DFT results

formula, symmetry, method, remark, "energy of mixing ΔE_mix (reference states: TiC and NbC, both in space group Fm-3m) [meV atom⁻¹]"
TiNbC2, P4/mmm, r2SCAN meta-GGA, doubtful: it includes the strain energy of another functional's geometry, -34.75